| Formula | Symmetry | Theory | Result | measured |
|---|---|---|---|---|
| orthorhombic Bi3InSe6 | Cmc2_1, orthorhombic | r2SCAN+rVV10 shifted to the HSE06 gap | refractive index at 589 nm for light polarized along a 5.31; refractive index n along [010] at λ = 589 nm 5.29; refractive index for 589 nm light polarised parallel to the c-axis 4.67 | - |
| Li2TlScCl6 | R-3 | r2SCAN+rVV10 shifted to the HSE06 gap | ordinary refractive index at 589 nm 1.78; refractive index for 589 nm light polarised parallel to the c-axis 1.83 | - |
| monoclinic K2ThSe3 | C2/m, monoclinic | r2SCAN+rVV10 shifted to the HSE06 gap | refractive index at 589 nm normal to the ab plane 2.25; refractive index n along [010] at λ = 589 nm 2.36; refractive index at 589 nm for light polarized along a 2.37 | - |
| orthorhombic BaDy2CoO5 | Pnma, orthorhombic | r2SCAN+U shifted to the HSE06 gap | refractive index at 589 nm for light polarized along a 2.08; refractive index n along [010] at λ = 589 nm 2.04; refractive index for 589 nm light polarised parallel to the c-axis 2.07 | - |
| trigonal CeMgI6 | P-31m, trigonal | r2SCAN+rVV10 shifted to the HSE06 gap | ordinary refractive index at 589 nm 2.66; refractive index for 589 nm light polarised parallel to the c-axis 2.38 | - |
| orthorhombic KLiBr2 | Cmcm, orthorhombic | r2SCAN+rVV10 shifted to the HSE06 gap | refractive index at 589 nm for light polarized along a 1.69; refractive index n along [010] at λ = 589 nm 1.69; refractive index for 589 nm light polarised parallel to the c-axis 1.68 | - |
| tetragonal HgCd(SCN)4 | I-4, tetragonal | r2SCAN shifted to the HSE06 gap | ordinary refractive index at 589 nm 2.13; refractive index for 589 nm light polarised parallel to the c-axis 1.84 | refractive index = 1.97 (at 633 nm, in the basal plane, 300 K), refractive index = 1.7439 (single crystal, at 706.5 nm, along c, 293 K) |
| Ba2As2O5 | P21/c | r2SCAN shifted to the HSE06 gap | refractive index at 44° from [001] at a wavelength of 589 nm 1.93; refractive index n along [010] at λ = 589 nm 1.95; n(589 nm) at 43° from the a axis 2.07 | - |
| Nd(OH)3 | P63/m | r2SCAN shifted to the HSE06 gap | ordinary refractive index at 589 nm 1.75; refractive index for 589 nm light polarised parallel to the c-axis 1.78 | - |
| trigonal RbNaTeBr6 | P312, trigonal | r2SCAN+rVV10 shifted to the HSE06 gap | ordinary refractive index at 589 nm 2.22; refractive index for 589 nm light polarised parallel to the c-axis 2.21 | - |
| rhombohedral Cs2RbNp3O12 | R-3m, rhombohedral | r2SCAN shifted to the HSE06 gap+SOC | ordinary refractive index at 589 nm 2.27; refractive index for 589 nm light polarised parallel to the c-axis 2.00 | - |
| Na2Pb2Ge2O7 | P-3 | r2SCAN shifted to the HSE06 gap | ordinary refractive index at 589 nm 2.03; refractive index for 589 nm light polarised parallel to the c-axis 1.95 | - |
| monoclinic Sm3ONSe2 | C2/m, monoclinic | r2SCAN shifted to the HSE06 gap | refractive index at 37° from [001] at a wavelength of 589 nm 2.56; n(589 nm) at 45° from the a axis 2.62; refractive index n along [010] at λ = 589 nm 2.64 | - |
| LiAlO2 | I41/amd | r2SCAN shifted to the HSE06 gap | ordinary refractive index at 589 nm 1.70; refractive index for 589 nm light polarised parallel to the c-axis 1.71 | LiAlO2 (γ, P41212): refractive index = 1.6197 (single crystal, at 633 nm, in the basal plane), refractive index = 1.6014 (single crystal, at 633 nm, along c) |
| orthorhombic AtCl3 | Cmc2_1, orthorhombic | r2SCAN+rVV10 shifted to the HSE06 gap | refractive index at 589 nm for light polarized along a 1.75; refractive index n along [010] at λ = 589 nm 2.61; refractive index for 589 nm light polarised parallel to the c-axis 2.67 | - |
| tetragonal Al2TeS2 | I4_1md, tetragonal | r2SCAN+rVV10 shifted to the HSE06 gap | ordinary refractive index at 589 nm 2.47; refractive index for 589 nm light polarised parallel to the c-axis 2.48 | - |
| trigonal KAgHfF6 | P312, trigonal | r2SCAN shifted to the HSE06 gap | ordinary refractive index at 589 nm 1.46; refractive index for 589 nm light polarised parallel to the c-axis 1.44 | - |
| monoclinic Na2SrPuO4 | P2/m, monoclinic | r2SCAN shifted to the HSE06 gap | n(589 nm) at 41° from the a axis 1.76; refractive index n along [010] at λ = 589 nm 1.90; refractive index at 20° from [001] at a wavelength of 589 nm 1.95 | - |
| rhombohedral BiOF | R-3m, rhombohedral | r2SCAN shifted to the HSE06 gap+SOC | ordinary refractive index at 589 nm 2.25; refractive index for 589 nm light polarised parallel to the c-axis 2.18 | BiOF (zavaritskite, P4/nmm): refractive index = 2.213 (at 589 nm, in the basal plane), refractive index = 2.213 (at 589 nm) |
| orthorhombic FeNbO4 | Pnc2, orthorhombic | r2SCAN+U shifted to the HSE06 gap | refractive index at 589 nm for light polarized along a 2.48; refractive index n along [010] at λ = 589 nm 2.49; refractive index for 589 nm light polarised parallel to the c-axis 2.32 | - |
| orthorhombic AgCuSbO4 | Imma, orthorhombic | r2SCAN shifted to the HSE06 gap | refractive index at 589 nm for light polarized along a 2.40; refractive index n along [010] at λ = 589 nm 2.66; refractive index for 589 nm light polarised parallel to the c-axis 2.31 | - |
| trigonal Ca6N3IF2 | P-3m1, trigonal | r2SCAN shifted to the HSE06 gap | ordinary refractive index at 589 nm 2.23; refractive index for 589 nm light polarised parallel to the c-axis 2.26 | - |
| hexagonal SbCl5 | P6_3/mmc, hexagonal | r2SCAN+rVV10 shifted to the HSE06 gap | ordinary refractive index at 589 nm 1.83; refractive index for 589 nm light polarised parallel to the c-axis 1.90 | - |
| Er2OBr3 | C2/m | r2SCAN+rVV10 shifted to the HSE06 gap | n(589 nm) at 10° from the a axis 2.05; refractive index n along [010] at λ = 589 nm 2.45; refractive index at 589 nm nearly normal to the ab plane 2.58 | - |
| BaNd2O4 | Pnma | r2SCAN shifted to the HSE06 gap | refractive index at 589 nm for light polarized along a 2.01; refractive index n along [010] at λ = 589 nm 2.05; refractive index for 589 nm light polarised parallel to the c-axis 2.03 | - |
| PdNbI6 | C2/m | r2SCAN+rVV10 shifted to the HSE06 gap | n(589 nm) at 7° from the a axis 3.10; refractive index n along [010] at λ = 589 nm 3.05; refractive index at 589 nm nearly normal to the ab plane 3.69 | - |
| triclinic KSiSe3 | P-1, triclinic | r2SCAN+rVV10 shifted to the HSE06 gap | refractive index at 8° from [001] at a wavelength of 589 nm 2.31; index of refraction at 26° to the b-axis for a wavelength of 589 nm 2.44; n(589 nm) at 46° from the a axis 3.38 | - |
| triclinic C16H13NO7Zn | P-1, triclinic | r2SCAN+rVV10 shifted to the HSE06 gap | refractive index at 26° from [001] at a wavelength of 589 nm 1.55; index of refraction at 8° to the b-axis for a wavelength of 589 nm 1.99; n(589 nm) at 42° from the a axis 2.09 | - |
| orthorhombic DySBr | Pmmn, orthorhombic | r2SCAN+rVV10 shifted to the HSE06 gap | refractive index at 589 nm for light polarized along a 2.22; refractive index n along [010] at λ = 589 nm 2.27; refractive index for 589 nm light polarised parallel to the c-axis 2.12 | - |
| trigonal CaAgIrF6 | P-31c, trigonal | r2SCAN shifted to the HSE06 gap+SOC | ordinary refractive index at 589 nm 1.65; refractive index for 589 nm light polarised parallel to the c-axis 1.61 | - |
| C12H10O12Pb3 | C2/c | r2SCAN shifted to the HSE06 gap+SOC | n(589 nm) at 17° from the a axis 1.85; refractive index at 20° from [001] at a wavelength of 589 nm 1.89; refractive index n along [010] at λ = 589 nm 1.91 | - |
| NaLiScCl5 | C2/c | r2SCAN+rVV10 shifted to the HSE06 gap | refractive index at 5° from [001] at a wavelength of 589 nm 1.74; refractive index n along [010] at λ = 589 nm 1.75; refractive index (589 nm, nearly ⊥ bc plane) 1.76 | - |